Computed values

formula	space group	functional	phonon free energy at 50 K [meV/atom]	phonon free energy at 100 K [meV/atom]	phonon free energy at 200 K [meV/atom]	phonon free energy at 298 K [meV/atom]	phonon free energy at 600 K [meV/atom]	phonon free energy at 1000 K [meV/atom]
ZnIr2Se4	Fd-3m	r²SCAN	32	29	11	-17	-146	-377
monoclinic Ge3F8	No. 14	r²SCAN+rVV10	51	49	35	13	-93	-292
beta-YF3-type samarium fluoride	-	r²SCAN	48	46	34	14	-90	-284
monoclinic FeV2Se4	No. 8	r²SCAN	31	27	9	-20	-153	-388
AuCrF6	R-3	r²SCAN+U	53	50	39	18	-83	-275
cubic NaCaIrH6	No. 216	r²SCAN	152	151	144	132	72	-50
Ca2MnGaS5	Cmc21	r²SCAN	38	35	20	-6	-126	-344
orthorhombic GeAs2Te4	No. 62	r²SCAN+rVV10	18	11	-19	-60	-231	-518